Crystal, Symmetry, Functional, Remark, Result
Sn5S8Se2, "C2/m, monoclinic", r2SCAN+D3(BJ), -, volume of the unit cell 711.4 Å³; number of formula units Z 2
GaAl3O6, P2, PBE, -, volume of the unit cell (20 atoms) 181.6 Å³
Ti3MoSi2, Fmm2, PBEsol, -, volume of the unit cell (Z = 4) 354.6 Å³
LiHSe, "R3m, rhombohedral", r2SCAN, doubtful: it relaxed to a cell whose proportions differ from the given one's by over 8%, "volume of the unit cell (hexagonal axes, 9 atoms) 167.7 Å³"
PbS2, "I4/mcm, tetragonal", SCAN, -, volume of the unit cell 281.8 Å³; number of atoms in the cell 12
CsTaS3, "Pnma, orthorhombic", r2SCAN+rVV10, -, volume of the unit cell 576.4 Å³; number of formula units Z 4
Sn2GeGa, "Cm, monoclinic", PBE+D3, -, volume of the unit cell 188.8 Å³; number of formula units Z 2; volume per atom 23.60 Å³
TaNb, "Pm-3m, cubic", PBEsol, -, volume of the unit cell 35.18 Å³; number of atoms in the cell 2